- orthorhombic Al1 Sb3 Sr3 in Cmce, No. 64: r2SCAN + spin-orbit coupling (remark: The undoped crystal's own electrons and holes change the coefficient by 10 μV/K or more up to 10¹⁹ per cm³ at 900 K, and the second set's often at heavier doping and lower temperature too. Those values hang on the gap, and on giving electrons and holes the same relaxation time. r2SCAN usually makes a gap too narrow. HSE06 gives these bands a gap of 0.83 eV) undoped Seebeck coefficient at 600 K -46 μV/K, undoped Seebeck coefficient at 900 K -42 μV/K
- hexagonal ordered W0.75Mo0.25S2 in P-6m2, No. 187: HSE06 + spin-orbit coupling a-axis Seebeck coefficient αa (undoped, T = 600 K) -168 μV/K, a-axis Seebeck coefficient αa (undoped, T = 900 K) -94 μV/K
- trigonal Ge2 Sb2 Se5 in P-3m1, No. 164: HSE06 + spin-orbit coupling a-axis Seebeck coefficient αa (undoped, T = 300 K) 38 μV/K, a-axis Seebeck coefficient αa (undoped, T = 600 K) 9 μV/K, a-axis Seebeck coefficient αa (undoped, T = 900 K) -17 μV/K, Seebeck tensor component Scc at 300 K without doping -66 μV/K, Seebeck tensor component Scc at 600 K without doping -71 μV/K, Seebeck tensor component Scc at 900 K without doping -55 μV/K
- PdSi3P2 in P1: r2SCAN + spin-orbit coupling (remark: The undoped crystal's own electrons and holes change the coefficient by 10 μV/K or more up to 10¹⁸ per cm³ at 300 K, up to 10¹⁹ at 600 K and up to 10²⁰ at 900 K, and the second set's often at heavier doping and lower temperature too. Those values, of which some even have their sign reversed, hang on the gap, and on giving electrons and holes the same relaxation time. r2SCAN usually makes a gap too narrow. HSE06 gives these bands a gap of 0.35 eV) undoped Seebeck coefficient at 300 K -26 μV/K, undoped Seebeck coefficient at 600 K -14 μV/K, undoped Seebeck coefficient at 900 K -26 μV/K
- hexagonal Ga1 Mg1 Tm1 in P-62m, No. 189: r2SCAN + spin-orbit coupling (remark: The undoped crystal's own electrons and holes change the coefficient by 10 μV/K or more up to 10²⁰ per cm³ at 300 K, up to 10²¹ at 600 K and up to 10²¹ at 900 K, and the second set's often at heavier doping and lower temperature too. Those values, of which some even have their sign reversed, hang on the overlap, and on giving electrons and holes the same relaxation time. r2SCAN can close a real gap. In the DFT code and without spin-orbit coupling, HSE06 gives these bands no gap) undoped Seebeck coefficient at 300 K -18 μV/K, undoped Seebeck coefficient at 600 K -34 μV/K, undoped Seebeck coefficient at 900 K -38 μV/K
- Sb4Te3Se3 in Cm: r2SCAN + spin-orbit coupling (remark: The undoped crystal's own electrons and holes change the coefficient by 10 μV/K or more up to 10¹⁸ per cm³ at 300 K, up to 10¹⁹ at 600 K and up to 10²⁰ at 900 K, and the second set's often at heavier doping and lower temperature too. Those values hang on the gap, and on giving electrons and holes the same relaxation time. r2SCAN usually makes a gap too narrow. HSE06 gives these bands a gap of 0.06 eV) undoped Seebeck coefficient at 300 K -4 μV/K, undoped Seebeck coefficient at 600 K 29 μV/K, undoped Seebeck coefficient at 900 K 37 μV/K
- tetragonal Bi2 O1 Sr4 in I4mm, No. 107: r2SCAN + spin-orbit coupling (remark: The undoped crystal's own electrons and holes change the coefficient by 10 μV/K or more up to 10¹⁸ per cm³ at 900 K, and the second set's often at heavier doping and lower temperature too. Those values hang on the gap, and on giving electrons and holes the same relaxation time. r2SCAN usually makes a gap too narrow. HSE06 gives these bands a gap of 0.88 eV) undoped Seebeck coefficient at 600 K -67 μV/K, undoped Seebeck coefficient at 900 K -47 μV/K
- BaZnZr2N4 in Cmcm: HSE06 + spin-orbit coupling undoped Seebeck coefficient at 900 K -492 μV/K
- monoclinic As1 Cd1 P1 Si1 in Cc, No. 9: r2SCAN + spin-orbit coupling undoped Seebeck coefficient at 900 K -221 μV/K
- ScSnSe3 in Cmc21: r2SCAN + spin-orbit coupling (remark: The undoped crystal's own electrons and holes change the coefficient by 10 μV/K or more up to 10²¹ per cm³ at 300 K, up to 10²¹ at 600 K and up to 10²¹ at 900 K, and the second set's often at heavier doping and lower temperature too. Those values, of which some even have their sign reversed, hang on the overlap, and on giving electrons and holes the same relaxation time. r2SCAN can close a real gap. HSE06 gives these bands no gap) undoped Seebeck coefficient at 300 K 2 μV/K, undoped Seebeck coefficient at 600 K 2 μV/K, undoped Seebeck coefficient at 900 K 1 μV/K
- rhombohedral Bi1 Rb1 S2 in R-3m, No. 166: r2SCAN + spin-orbit coupling (remark: The undoped crystal's own electrons and holes change the coefficient by 10 μV/K or more up to 10¹⁸ per cm³ at 900 K, and the second set's often at heavier doping and lower temperature too. Those values hang on the gap, and on giving electrons and holes the same relaxation time. r2SCAN usually makes a gap too narrow. HSE06 gives these bands a gap of 1.49 eV) a-axis Seebeck coefficient αa (undoped, T = 900 K) -403 μV/K, Seebeck tensor component Scc at 900 K without doping -173 μV/K
- rhombohedral S2 Sn1 in R-3m, No. 166: r2SCAN + spin-orbit coupling a-axis Seebeck coefficient αa (undoped, T = 900 K) -794 μV/K, Seebeck tensor component Scc at 900 K without doping 478 μV/K